Simulation summary

Formula  Symmetry  Functional  Calculated band gap [eV]
Na2Li2Sn3S8  P-4  HSE  3.0